First-principles data

hexagonal KAs4O6I (No. 191); r²SCAN+rVV10 and r²SCAN; electron Fröhlich parameter αe: 2.45; electron polaron stabilization energy: 92 meV; conduction-band polaron mass: 0.96 m₀; dimensionless Fröhlich hole–phonon coupling constant: 3.15; hole polaron stabilization energy: 117 meV; polaronic hole mass: 1.8 m₀
tetragonal AgCd2AlS4 (No. 121); r²SCAN; electron Fröhlich parameter αe: 0.634; electron polaron stabilization energy: 23 meV; conduction-band polaron mass: 0.23 m₀; effective LO phonon energy ħω_LO: 36 meV
monoclinic La2O(CN2)2 (No. 15); r²SCAN; electron Fröhlich parameter αe: 3.30; electron polaron stabilization energy: 184 meV; conduction-band polaron mass: 3.2 m₀; effective LO phonon energy ħω_LO: 53 meV
orthorhombic Zn5Te4S (No. 44); r²SCAN+rVV10 and r²SCAN; electron Fröhlich parameter αe: 0.302; electron polaron stabilization energy: 8.7 meV; conduction-band polaron mass: 0.15 m₀; dimensionless Fröhlich hole–phonon coupling constant: 0.592; hole polaron stabilization energy: 17 meV; polaronic hole mass: 0.45 m₀
tetragonal barium trisulfide (No. 113); r²SCAN+rVV10 and r²SCAN; electron Fröhlich parameter αe: 1.80; electron polaron stabilization energy: 41 meV; conduction-band polaron mass: 0.90 m₀; dimensionless Fröhlich hole–phonon coupling constant: 2.42; hole polaron stabilization energy: 56 meV; polaronic hole mass: 2.3 m₀
triclinic Ba2YGaS5 (No. 2); r²SCAN+rVV10 and r²SCAN; electron Fröhlich parameter αe: 1.96; electron polaron stabilization energy: 63 meV; conduction-band polaron mass: 0.87 m₀; dimensionless Fröhlich hole–phonon coupling constant: 2.50; hole polaron stabilization energy: 82 meV; polaronic hole mass: 1.7 m₀
orthorhombic BaBiO(BO3) (No. 62); r²SCAN; electron Fröhlich parameter αe: 2.97; electron polaron stabilization energy: 138 meV; conduction-band polaron mass: 1.4 m₀; effective LO phonon energy ħω_LO: 45 meV
TmBi2O4Cl (P4/mmm); r²SCAN; electron Fröhlich parameter αe: 1.44; electron polaron stabilization energy: 70 meV; conduction-band polaron mass: 0.37 m₀; dimensionless Fröhlich hole–phonon coupling constant: 2.82; hole polaron stabilization energy: 141 meV; polaronic hole mass: 1.9 m₀
Bi2Se2S (R3m); r²SCAN+rVV10 and r²SCAN; electron Fröhlich parameter αe: 0.616; electron polaron stabilization energy: 13 meV; conduction-band polaron mass: 0.22 m₀; dimensionless Fröhlich hole–phonon coupling constant: 0.977; hole polaron stabilization energy: 21 meV; polaronic hole mass: 0.66 m₀
trigonal potassium hexafluoropalladate(IV) (No. 164); r²SCAN; electron Fröhlich parameter αe: 11.8; effective LO phonon energy ħω_LO: 29 meV
Sr5(AsO4)3F (P63/m); r²SCAN; electron Fröhlich parameter αe: 3.13; electron polaron stabilization energy: 141 meV; conduction-band polaron mass: 0.90 m₀; effective LO phonon energy ħω_LO: 43 meV
Sr2HoNbO6 (P21/c); r²SCAN; electron Fröhlich parameter αe: 2.79; electron polaron stabilization energy: 204 meV; effective LO phonon energy ħω_LO: 71 meV